First-principles data

According to r2SCAN, Hf2PdZnGe2 (space group Pmc21) has a states at the Fermi level per eV per atom of its element (Hf 5d) of 1.23, a states at the Fermi level per eV per atom of its element (Pd 4d) of 0.32, a states at the Fermi level per eV per atom of its element (Zn 3d) of 0.029, a states at the Fermi level per eV per atom of its element (Ge 4s) of 0.022 and a states at the Fermi level per eV per atom of its element (Ge 4p) of 0.19.
According to r2SCAN, the Ca-Ti-Pt compound CaTiPt2 (space group P4/mmm, #123) has a formation energy of -0.96 eV/atom.
According to r²SCAN with HSE06 band edges, a chlorine dopant on an oxygen site in CaFe2O4-type BaLa2O4 (4c site (0.07, 0.25, 0.58), most favorable growth conditions for this defect) (remark: further charges may be stable) has a formation energy with Fermi level in mid gap of 0.28 eV.
At the GFN1-xTB (tight binding) level, ordered In0.4Ga0.6N (space group Imm2, #44) shows an elastic Debye temperature of 369.2 K.
According to PBEsol, TiCuZnIn (space group Pmmm) (remark: without LO-TO splitting) has a highest zone-center phonon frequency of 273 cm-1.
At the r2SCAN level, the Mg-Ag-Al compound Mg3Ag4Al2 (space group C2/m, #12) shows an interband ε2 (3 eV) of 11 and an interband ε2 (5 eV) of 2.2.
According to r2SCAN, vanadium hemicarbide(10-10) surface (space group P-3m1, #164) (outermost layer V, subsurface C) has a tensile surface stress averaged over directions of 2.5 N/m.
At the r2SCAN level, LaRhAs2 (lanthanum rhodium arsenide) (space group Cmcm, #63) shows a field gradient Vzz (La) of 3.22 ×10²¹ V/m², a field gradient's asymmetry (La) of 0.02, a quadrupole coupling size (La) of 16.0 MHz, a highest NQR line (La) of 3.43 MHz, a field gradient Vzz (Rh) of 4.22 ×10²¹ V/m² and a field gradient's asymmetry (Rh) of 0.90.
According to HSE06, YUS3 (space group Pnma) has a calculated least direct gap of 0.36 eV.
According to r²SCAN with HSE06 band edges, a chromium dopant on a germanium site in Ca4GeP4 (space group P42/nmc, #137) (remark: further charges may be stable) has a transition level above valence band (+1/0) of 0.38 eV and a transition level below conduction band (+1/0) of 0.43 eV.
According to PBEsol, CsKNaSb (cesium potassium sodium antimonide) (space group P-3m1, #164) (-4.5% strain along [11-20], no Poisson relaxation) (remark: without LO-TO splitting) has a highest zone-center phonon frequency of 170 cm-1.
At the r2SCAN level, the La-Ru-Sn compound La3Ru2Sn2 (space group Immm, #71) shows an interband ε2 (0.5 eV) of 51, an interband ε2 (0.75 eV) of 37, an interband ε2 (1 eV) of 26, an interband ε2 (1.25 eV) of 25, an interband ε2 (1.5 eV) of 20 and an interband ε2 (2 eV) of 15.
According to r²SCAN+rVV10, a magnesium dopant on an aluminum site (site 2 of 2) in Ga2AlN3 (gallium aluminum nitride) (space group Pm, #6) (substitution level 1/8) has a substitution energy of 3.33 eV.
At the r²SCAN+rVV10 level, Rb4Ag2BiSb (rubidium silver bismuth antimonide) (space group Amm2, #38) shows a field gradient Vzz (Sb) of -9.84 ×10²¹ V/m², a field gradient's asymmetry (Sb) of 0.81, a quadrupole coupling size (Sb) of 129 MHz and a highest NQR line (Sb) of 35.3 MHz.
At the BLYP level, the Ta-Pd compound TaPd (space group P4/nmm, #129) ([100] axis strained uniaxially by +1.6%) shows a density of states within about 0.2 eV of the Fermi level of 0.703 states/eV per atom, a mean Fermi velocity of 3.822 10⁵ m/s, an energy relative to the unstrained cell of 0.973 meV/atom and a uniaxial stress, positive in tension of 0.963 GPa.
At the HSE06 level, C10H14CdN4O4(001) surface (space group P-1, #2) (outermost layer H, subsurface H and H, from the bulk band edges) shows a surface electron affinity of 0.57 eV.